DFT results

| crystal | space group | theory | net moment per formula unit [μB] |
|---|---|---|---|
| As2Ca2CuSbZn2 | P6_3/mmc | DFT-HSE06 | 0.00 |
| N5RbZr4 | R-3m | r²SCAN+rVV10 | 0.00 |
| Zr2Co3Al | P63/mmc | DFT-r2SCAN | 1.05 |
| C9Rb | Cmme | DFT-r2SCAN | 0.00 |